First-principles data

anticotunnite Mg2Si, substitutional arsenic on the silicon site, substitution level 1/16 by r2SCAN+SOC (remark: doubtful: it includes the strain energy of another functional's geometry) => substitution energy E_sub -1.52 eV
trigonal N2 Te1 Zr2 (space group P-3m1), substitutional tantalum on the zirconium site, substitution level 1/12 by PET-OMAD-S (machine-learned potential) => substitution energy E_sub 1.68 eV
Ti5Ge3 (space group P63/mcm), Fe substituting for Ti (8-fold site), 1 in 20 by SevenNet-0 (machine-learned potential) => substitution energy E_sub 1.01 eV
B20 PtAl (space group P213), substitutional ruthenium on the aluminum site, substitution level 1/16 by HSE06 (remark: doubtful: it includes the strain energy of another functional's geometry) => substitution energy E_sub 4.00 eV
Hf2Sn2S7Se (space group Pm), Al substituting for Sn (next to 4 S and 2 Se), 1 in 4 by rVV10 => substitution energy E_sub -0.86 eV
trigonal Br6 Ge1 Sc1 Tl1 (space group P312), substitutional indium on the thallium site, substitution level 1/6 by HSE06 (remark: doubtful: it includes the strain energy of another functional's geometry) => substitution energy E_sub 0.50 eV
half-Heusler TiPtGe (space group F-43m), Be substituting for Pt, 1 in 8 by PBEsol (remark: doubtful) => substitution energy E_sub 3.55 eV
monoclinic Au1 Mg6 Pt5 (space group P2/m), substitutional calcium on the magnesium site (next to 2 Au, 4 Mg and 6 Pt), substitution level 1/12 by MACE-MPA-0 (machine-learned potential) => substitution energy E_sub 0.42 eV